Crystal & Symmetry & Theory & Result \\
\hline
CuMgCoO$_3$ & P3m1, #156 & r2SCAN+U & unit cell volume (6 atoms) 63.54 Å³; volume per atom 10.59 Å³ \\
Th2N2SeBr & Cmce & r²SCAN & unit cell volume 1008 Å³; number of formula units Z 8 \\
RhPb2 & Fm-3m & SCAN & unit cell volume (Z = 4) 286.2 Å³; volume per atom 23.85 Å³ \\
HCdOBr & P6$_3$mc, #186 & SCAN & unit cell volume (Z = 2) 130.1 Å³ \\
MnFeCo$_3$Ni$_2$Pd & C2/c, #15 & PET-OMat-S (machine-learned potential) & unit cell volume 377.4 Å³; number of atoms in the cell 32 \\
MgNi4As2 & P42/mnm & r2SCAN+rVV10 & unit cell volume (14 atoms) 184.2 Å³ \\
KIn$_2$CSb & P4mm, #99 & r²SCAN & unit cell volume (Z = 1) 141.2 Å³; volume per atom 28.24 Å³ \\
LiYMnO$_4$ & Pnma, #62 & PBE+U & unit cell volume 364.3 Å³; number of atoms in the cell 28 \\
Hf2Zr2C3 & P4/mmm & r²SCAN & unit cell volume 101.1 Å³; number of formula units Z 1; volume per atom 14.45 Å³ \\
BSc$_3$N$_4$ & Imm2, #44 & revTPSS & unit cell volume (Z = 2) 200.0 Å³ \\
LaZn$_2$In & Cmcm, #63 & GGA-PBEsol & unit cell volume 343.2 Å³; number of formula units Z 4 \\
CoCuGe$_2$ & Pmn2$_1$, #31 & GGA-PBE & unit cell volume 113.3 Å³; number of formula units Z 2 \\
Zr$_2$TeSe & Amm2, #38 & HSE & unit cell volume 519.1 Å³; number of formula units Z 6; volume per atom 21.63 Å³ \\
HoCo₂B₂ & I4/mmm & r²SCAN & unit cell volume 115.0 Å³; number of formula units Z 2 \\
gamma-TeO2 & P212121 & r²SCAN & unit cell volume (12 atoms) 190.1 Å³ \\
Zn$_{16}$RuSi$_{15}$O$_{48}$ & P1, #1 & r²SCAN & unit cell volume 891.2 Å³; number of atoms in the cell 80 \\